Simulation summary

Q: What does r2SCAN give for AlNi2Sc2 (Immm, #71)?
A: The density of states at the Fermi energy is 0.60 per eV per atom.

Task: estimate the r2SCAN result for CoPdRhTa (Pmmm, #47).
Answer: nearest-neighbour bond length d(Co–Pd) 2.67 angstrom and nearest-neighbour bond length d(Ta–Rh) 2.67 angstrom